| formula | symmetry | functional | small-sphere absorption in water over the 400–700 nm range [μm²/μm³] | small-sphere absorption in water over the 700–1350 nm range [μm²/μm³] |
|---|---|---|---|---|
| Y3TiPd12 intermetallic | P4/mmm | DFT (r2SCAN) | 9.0 | 3.5 |
| hafnium vanadium boride HfV2B4 | Immm | DFT (r2SCAN) | 14 | 4.6 |